Simulation summary

| compound | space group | method | remark | result |
|---|---|---|---|---|
| Al2Mn3B4 | Immm | r²SCAN | - | magnetic moment 0.00 μB/formula unit |
| MnCrO2F2 | Cmmm | r²SCAN | another spin order may be lower | total magnetic moment per formula unit 7.00 μB |
| Fe2LaSi | R3m | r2SCAN+SOC | - | magnetic moment per formula unit 3.17 μB |
| Fe4CuV5 | P4/mmm | vdW-DF | another spin order may be lower | net magnetic moment per formula unit 1.05 μB |
| CaIrO3 | Cmcm | GGA-PBE | other calculations of this phase find no net moment | net moment 0.75 μB/formula unit |
| BeMn3Se4 | P-43m | GGA-PBEsol | not the ground state | net magnetic moment 14.99 μB/formula unit |
| Ca5Sb2O2 | I4/mmm | HSE | - | total magnetic moment per formula unit 0.00 μB |
| Bi2AlFeO6 | Amm2 | WC | another spin order may be lower | net moment 4.99 μB per formula unit |